First-principles data

DFT-PBEsol gives the (11-20) Ga2Pt2SrBa surface [P-3m1] (slab thickness = 6.5 Å) a density of states within about 0.2 eV of the Fermi level of 0.542 states/eV per atom.

DFT-r2SCAN gives Al5Cu3La [Cmcm] a states at the Fermi level of 0.21 per eV per atom.

DFT-r2SCAN gives SnNiRh2 [I4/mmm] an interband ε2 (0.5 eV) of 27, an interband ε2 (0.75 eV) of 21, an interband ε2 (1 eV) of 28, an interband ε2 (1.25 eV) of 31, an interband ε2 (1.5 eV) of 28 and an interband ε2 (2 eV) of 28.

DFT-r2SCAN gives Ba2InO3F [P4/nmm] a shear modulus of 38.1 GPa, a Young's modulus of 100 GPa, a Poisson ratio of 0.32, a density of 6.24 g/cm³, a hydrostatic bulk modulus of 90.2 GPa and a universal anisotropy index of 0.20.

DFT-PBEsol gives GaIn2Cd3Sb3S3 [Cm] a volume of 28.7 Å³/atom.

r2SCAN+rVV10 predicts that AlGaCu2Te4 [I-4] has a bulk over shear modulus of 2.11, a longitudinal sound speed of 4.10 km/s, a transverse sound speed of 2.21 km/s, a mean sound speed of 2.47 km/s, a Debye temperature of 245 K and a minimum lattice thermal conductivity of 0.53 W/(m K).

DFT-r2SCAN predicts that Al9ZnSc2 [P4/mmm] has a plasma frequency of 5.31 eV, a rms Fermi velocity of 6.44 ×10⁵ m/s, a resistivity times mean free path of 13.0 ×10⁻¹⁶ Ω m², a lowest plasma frequency of 4.02 eV, a highest plasma frequency of 5.85 eV and a resistivity times mean free path along best axis of 10.9 ×10⁻¹⁶ Ω m².

r2SCAN+U+rVV10 predicts that MnCsICl2 [R-3m] has a mean Bader charge (Cs) of 0.88 e, a mean Bader charge (Mn) of 1.36 e, a mean Bader charge (I) of -0.69 e and a mean Bader charge (Cl) of -0.78 e.

DFT-r2SCAN predicts that amorphous Zr65Co35 (remark: a learned potential made the glass) has a density of 7.20 g/cm³.

DFT-r2SCAN gives Br on O's site in amorphous Ta2O5 (mean over sites) (remark: the same calculation in HSE06 failed its lab check; a learned potential made the glass) a transition level above valence band (+1/0) of 3.45 eV, a transition level above valence band (0/-1) of 3.58 eV and a transition level above valence band (+1/-1) of 3.51 eV.

r2SCAN+rVV10 predicts that Co5RhTe12 [C2/m] has a nearest neighbours (Co–Te) of 2.53 Å and a nearest neighbours (Rh–Te) of 2.63 Å.

DFT-r2SCAN gives the (1 0 0) SnSrBr4 surface [C2/m] a surface ionization energy of 6.62 eV.

r2SCAN+rVV10 with HSE06 band edges gives sodium iodide (100) [Fm-3m] on top of calcium pyrovanadate (101) [P-1] a valence offset (film less substrate) of 1.70 eV and a conduction offset (film less substrate) of 1.65 eV.

DFT-HSE06 gives Ni3K2Te4 [Fmmm] a calculated least direct gap of 1.27 eV, a calculated band gap with spin-orbit coupling of 0.90 eV and a calculated least direct gap with spin-orbit coupling of 1.25 eV.

r2SCAN+rVV10 gives Sn2TiCuSe5 [Cmc21] a formation energy of -0.65 eV/atom.

DFT-r2SCAN predicts that Ga2ZnMg6 [Immm] has a states at the Fermi level of 0.44 per eV per atom.